{"formula": "GdBi2O4Br", "sg": "P4/mmm, #123", "case": "absolute temperature 300 K", "xc": "r2SCAN", "median speed (heat carriers along the worst direction) [km/s]": 1.2, "median lifetime (heat carriers along the worst direction) [ps]": 49}
{"formula": "zirconium copper aluminum germanide (Zr3CuAl3Ge2)", "sg": "P-62m, #189", "xc": "r2SCAN", "bulk modulus [GPa]": 129}
{"formula": "Cs2Ni2C6O15", "sg": "P-31c, #163", "xc": "r²SCAN+U", "net magnetic moment [μB per atom]": 0.0}
{"formula": "GaN/amorphous AlN0.14O1.29 interface", "xc": "dielectric-dependent PBE0", "remark": "a learned potential made the glass", "calculated insulator gap [eV]": 6.48}
{"formula": "BaB2S4", "sg": "R-3c", "case": "(0001) surface, ending in Ba over 3 S", "xc": "r²SCAN+rVV10", "outer atoms move out from slab middle (Ba) [Å]": -1.80}
{"formula": "Ba-Ni-In compound BaNiIn", "sg": "P6_3/mmc, #194", "xc": "LDA", "remark": "doubtful: it includes the strain energy of another functional's geometry", "formation energy [eV per atom]": -0.1}
{"formula": "yttrium iron phosphide (Y2Fe12P7)", "sg": "P-6, #174", "xc": "r2SCAN", "net magnetic moment [μB per atom]": 0.0}
{"formula": "HfSeH2", "sg": "R-3m", "xc": "optB88-vdW", "lowest optical phonon at the zone centre (negative if imaginary) [cm⁻¹]": 36.05}
{"formula": "Ca2SF2", "sg": "P-3m1, #164", "xc": "r2SCAN", "energy above hull [meV/atom]": 35, "cohesive energy [eV/atom]": 5.27, "density [g/cm³]": 2.89}
{"formula": "Y2NiCoO6", "sg": "P21/c", "xc": "r²SCAN+U", "mean electron effective mass [electron masses]": 2.00}
{"formula": "Ba-Pd-Pt compound Ba6PdPt", "sg": "P-31c, #163", "xc": "r2SCAN", "remark": "metallic, and in good metals electrons carry most of the heat", "bulk over shear modulus": 1.79, "longitudinal sound speed [km/s]": 2.29, "transverse sound speed [km/s]": 1.29, "mean sound speed [km/s]": 1.44, "Debye temperature [K]": 116, "minimum lattice thermal conductivity [W/(m K)]": 0.20}
{"formula": "CaMgS2", "sg": "P4/mmm", "case": "+3.6% biaxial strain in the (001) plane, other dimensions held", "xc": "HSE06", "mean distance to the nearest neighbour [Å]": 2.737, "shortest distance from S to its first shell of neighbours [Å]": 2.737, "longest distance from S to its first shell of neighbours [Å]": 2.837}